Formula & Space group & Case & Method & Result \\
\hline
MgCrO$_3$ & P-1 & - & r²SCAN+U & electric field gradient (EFG) V$_{zz}$ at magnesium nuclei 0.78 ×10²¹ V/m²; quadrupole asymmetry parameter for magnesium 0.45; magnitude of e²qQ/h at the Mg site 3.77 MHz; highest Mg NQR frequency 1.09 MHz; electric field gradient (EFG) V$_{zz}$ at chromium nuclei -6.83 ×10²¹ V/m²; quadrupole asymmetry parameter for chromium 0.57 \\
Na$_2$PdP$_2$O$_7$ & C2/c & Pd-on-Na antisite defect, under the most favorable growth conditions for the defect & r²SCAN with HSE06 band edges & defect formation energy at the valence band maximum (q = +2) 0.55 eV; defect formation energy at the valence band maximum (q = 0) 1.00 eV; defect formation energy at the valence band maximum (q = -1) 4.48 eV \\